| formula | symmetry | case | method | bulk modulus [GPa] |
|---|---|---|---|---|
| orthorhombic ZnGaON | #26 | - | DFT (r2SCAN) | 168 |
| YSi3 | I4/mmm | - | DFT (r2SCAN) | 93 |
| monoclinic Sr₃MnTc₂O₉ | #15 | - | r2SCAN+U | 169 |
| cubic SrPo | #225 | - | r2SCAN+rVV10 | 33 |
| tetragonal V₃Ag₂ | #139 | at the lattice parameters of Ti₃Ag₂ | PET-OMat-S (machine-learned potential) | 65 |
| rhombohedral Fe₈Si | #148 | - | DFT (r2SCAN) | 174 |
| tetragonal Bi₂ZrO₄Cl₂ | #139 | - | DFT (r2SCAN) | 54 |
| monoclinic Sr₃Zn₄Sn₂ | #12 | - | DFT (r2SCAN) | 40 |
| monoclinic LuIn₂BiTe₄ | #10 | - | DFT (r2SCAN) | 32 |
| rhombohedral Ni₂Pt₃ | #166 | - | DFT (r2SCAN) | 231 |
| cubic Sr₃Y₂Ge₃O₁₂ | #230 | - | DFT (r2SCAN) | 113 |
| cubic CmIr₂ | #227 | - | DFT (r2SCAN) | 208 |
| Sc4MnAl3 | Pmmm | - | DFT (r2SCAN) | 77 |
| tetragonal Ba₄PdAs₂ | #122 | - | r2SCAN+rVV10 | 32 |
| Ca2AgSn3 | Cm | - | DFT (r2SCAN) | 48 |
| orthorhombic Hf₃Mn₂Ru | #65 | - | DFT (r2SCAN) | 147 |
| Ba2UAs3 | C2/m | - | DFT (r2SCAN) | 51 |
| Sc5FeAg4 | P4/mmm | - | DFT (r2SCAN) | 95 |
| tetragonal SrNiGa₆ | #123 | - | DFT (r2SCAN) | 75 |
| Mg2NiAl3 | P63/mmc | - | DFT (r2SCAN) | 90 |
| CeRhSi3 | I4mm | - | DFT (r2SCAN) | 121 |
| triclinic K₄Bi₂O₅ | #2 | - | DFT (r2SCAN) | 31 |
| tetragonal ordered In₀.₅Al₀.₅Se | #140 | - | DFT (PBEsol) | 35 |
| tetragonal HfRuGa₅ | #123 | - | DFT (r2SCAN) | 123 |
| monoclinic ordered Cd₀.₅Hg₀.₅S₀.₅Te₀.₅ | #6 | - | DFT (PBEsol) | 49 |
| monoclinic Sr₂MgPbTe₄ | #10 | - | PET-OMAD-S (machine-learned potential) | 37 |
| rhombohedral SrBiIn₂O₆ | #146 | - | DFT (r2SCAN) | 127 |
| tetragonal LuZrTi₄Co₆ | #139 | - | PET-OMat-S (machine-learned potential) | 144 |
| YMn2GaC | Cmcm | - | DFT (r2SCAN) | 94 |
| orthorhombic Al₂GeO₄F₂ | #62 | - | DFT (r2SCAN) | 145 |
| rhombohedral ordered Ca₂Mg₀.₅Zn₀.₅Ga | #166 | - | DFT (r2SCAN) | 37 |
| orthorhombic Mg₇VO₈ | #47 | - | r2SCAN+U | 169 |